r2SCAN predicts that Sr6MgZn2 [Immm] has an E$_{hull}$ of 19 meV/atom, an energy of cohesion of 1.80 eV atom⁻¹, a DOS(E$_F$) of 0.83 per eV per atom, a band-structure Sommerfeld coefficient γ$_{band}$ of 17.55 mJ/(mol K²) and a ρ of 3.10 g/cm3.